PdEu₂RaO₅ (space group P4/mbm) / r2SCAN / μ0M: 1.05 T